DFT results

NbMo (Cmmm) was studied in r2SCAN meta-GGA, where its conventional cell volume equals 66.64 Å³ and its number of atoms in the cell equals 4.
RhPSe (P2_13) was studied in r2SCAN meta-GGA, where its conventional cell volume (12 atoms) equals 197.9 Å³ and its volume per atom equals 16.49 Å³.
RbVOCl4 (C2) was studied in HSE06 hybrid DFT, where its conventional cell volume (Z = 2) equals 394.7 Å³.
Within rVV10, WMoTeSe3 (Pm) is found to have a conventional cell volume of 272.7 Å³ and a number of atoms in the cell of 12.
Within MACE-MPA-0 (machine-learned potential), Co3NiCu3Zn (P-6m2) is found to have a conventional cell volume of 92.69 Å³ and a number of formula units Z of 1.
TiTaCr4 (F-43m) was studied in MS-PBEl, where its conventional cell volume (24 atoms) equals 318.8 Å³.
InGa3AsPSb2 (I2_12_12_1) was studied in r2SCAN meta-GGA, where its conventional cell volume equals 846.5 Å³ and its number of formula units Z equals 4.
MgSnPSb (I2_12_12_1) was studied in DFT (PBEsol), where its conventional cell volume equals 465.1 Å³ and its number of formula units Z equals 4.
Within MACE-MPA-0+D3(BJ) (machine-learned potential), CdMgZn4O6 (Cm) is found to have a conventional cell volume of 305.8 Å³ and a number of atoms in the cell of 24.
Ca2LaAg9 (R-3m) was studied in r2SCAN meta-GGA, where its conventional cell volume (hexagonal axes, 36 atoms) equals 774.4 Å³ and its volume per atom equals 21.51 Å³.
Within r2SCAN meta-GGA, Hf3Mn2Si3 (Cmcm) is found to have a conventional cell volume of 511.4 Å³ and a number of atoms in the cell of 32.
C9H10ClNO2 (P-1) was studied in r2SCAN+rVV10, where its conventional cell volume equals 437.0 Å³ and its number of atoms in the cell equals 46.
Within WC, GaAs is found to have a conventional cell volume of 181.6 Å³ and a number of formula units Z of 4.
YTaAl4 (F-43m) was studied in PET-MAD-S 1.6 (machine-learned potential), where its conventional cell volume (Z = 4) equals 418.1 Å³.
Pb2SeS (P4/mmm) was studied in DFT (PBE), where its conventional cell volume equals 114.7 Å³ and its number of formula units Z equals 1.
LuZrBi (P4/nmm) was studied in HSE06 hybrid DFT, where its conventional cell volume equals 154.2 Å³ and its number of formula units Z equals 2.
Within r2SCAN meta-GGA, Tl2HgNp3O12 (C2/m) is found to have a conventional cell volume of 645.8 Å³, a number of atoms in the cell of 36 and a volume per atom of 17.94 Å³.
Within N12, Pb2Ge2STe3 (R3m) is found to have a conventional cell volume (hexagonal axes) of 692.0 Å³, a number of atoms in the cell of 24 and a volume per atom of 28.84 Å³.
Li2Zn2AsP (Cm) was studied in HSE06 hybrid DFT, where its conventional cell volume (24 atoms) equals 384.1 Å³ and its volume per atom equals 16.01 Å³.
TiSnS4 (Pc) was studied in DFT (PBEsol), where its conventional cell volume (12 atoms) equals 228.0 Å³ and its volume per atom equals 19.00 Å³.
Mn5B3 (I4/mcm) was studied in DFT (PBEsol), where its conventional cell volume (Z = 4) equals 276.0 Å³ and its volume per atom equals 8.625 Å³.
Bi2O2Se (I4/mmm) was studied in DFT-LDA, where its conventional cell volume (10 atoms) equals 176.8 Å³.
Within DFT (PBE), Na2RbS3 (Amm2) is found to have a conventional cell volume of 664.4 Å³ and a number of formula units Z of 4.
Within DFT (PBE), In6WO12 (R-3) is found to have a conventional cell volume (hexagonal axes) of 731.1 Å³ and a number of formula units Z of 3.
Within rVV10, PdWS2Se2 (C2/m) is found to have a conventional cell volume (12 atoms) of 249.0 Å³.
Within DFT (PBEsol), PbCd2SSe2 (P-3m1) is found to have a conventional cell volume of 139.9 Å³, a number of atoms in the cell of 6 and a volume per atom of 23.32 Å³.
AsTaO4 (Cmmm) was studied in MACE-MPA-0+D3(BJ) (machine-learned potential), where its conventional cell volume (12 atoms) equals 147.5 Å³.
MgLaPd2 (R-3m) was studied in SevenNet-0 (machine-learned potential), where its conventional cell volume (hexagonal axes) equals 264.5 Å³ and its number of formula units Z equals 3.
In2GaAlN4 (Cm) was studied in DFT (PBE), where its conventional cell volume (16 atoms) equals 215.8 Å³.
Ag2Li2TiS4 (Cm) was studied in DFT (PBEsol), where its conventional cell volume equals 735.7 Å³, its number of formula units Z equals 4 and its volume per atom equals 20.44 Å³.
Within r2SCAN meta-GGA, Fe3Ni6Zn (P21/m) is found to have a conventional cell volume of 222.8 Å³, a number of atoms in the cell of 20 and a volume per atom of 11.14 Å³.
WMoS4 (R3m) was studied in rVV10, where its conventional cell volume (hexagonal axes, 18 atoms) equals 333.3 Å³.